Computed values

At the r2SCAN+rVV10 level, glassy 71.8ZrO<sub>2</sub>–21.8La<sub>2</sub>O<sub>3</sub>–6.4Y<sub>2</sub>O<sub>3</sub> (mol%) (remark: a learned potential made the glass) shows a density of 5.707 g/cm³, a Young's modulus of 117.071 GPa, a mean coordination of the cations of 6.578, a mean bond length of 2.284 Å and a formation energy of -3.737 eV/atom.

According to r2SCAN+rVV10, CaCl<sub>6</sub>Cs<sub>4</sub> (R-3c) has a density of 3.28 g/cm³, an energy above competing phases of 10 meV/atom and a cohesive energy of 3.69 eV/atom.

According to DFT (r2SCAN), Cd<sub>3</sub>Hf<sub>5</sub> (P4/mmm) (remark: doubtful) has a density of 11.97 g/cm³.

According to r2SCAN+rVV10, amorphous Si68P17Al15 oxide (remark: a learned potential made the glass; the cells have voids) has a density of 2.30 g/cm³.